compound  symmetry  method  result
B₃AlNAsP₂  Pm, monoclinic  MACE-MPA-0 (machine-learned potential)  volume of the unit cell 98.53 Å³; number of formula units Z 1
Ti3Nb2Ru5  P2/m  r²SCAN  volume of the unit cell (Z = 1) 149.4 Å³